DFT results

| formula | space group | system | theory | calculated electronic band gap [eV] | lab value |
|---|---|---|---|---|---|
| CaO₂ | Pna2₁, no. 33 | -1% isotropic strain within the (001) plane | HSE06 hybrid DFT | 5.84 | - |
| Sn₂CaBaO₆ | R32, no. 155 | - | DFT (PBEsol) | 1.72 | - |
| CsKPbO3 | C2/c | - | HSE06 hybrid DFT | 2.86 | - |
| LiYSe2 | I41/amd | on the lattice of LiYS2 | r2SCANh | 2.18 | - |
| PtBiF₇ | P2₁/c, no. 14 | - | HSE06 hybrid DFT | 4.15 | - |
| SnAu₈Pd₂ | C2/m, no. 12 | - | HSE06 hybrid DFT | 0.00 | - |
| GaLiTe₂ | I4/mcm, no. 140 | in the InGaTe₂ lattice | HSE06 hybrid DFT | 1.03 | unstrained GaLiTe2 (chalcopyrite, I-42d): band gap = 2.41 eV (single crystal, 298 K) |
| CdSiAs2 | Pmn21 | - | HSE06 hybrid DFT | 0.00 | CdSiAs2 (chalcopyrite, I-42d): band gap = 1.55 eV (298 K, direct) |
| ZrPd3Au2 | Cmmm | +1% biaxial strain in the (001) plane | HSE06 hybrid DFT | 0.00 | - |
| ordered ZnSe₀.₅S₀.₅ | P-4m2, no. 115 | periodic 2/2 multilayer | DFT (PBEsol) | 1.56 | - |
| Zn(VₓAl₁₋ₓ)₂O₄ (x = 0.375) | I4₁/amd, no. 141 | random solid solution | HSE06 hybrid DFT | 2.83 | - |
| C₂₀H₁₀Cl₂N₂O₂ | P-1, no. 2 | - | HSE06 hybrid DFT | 2.04 | - |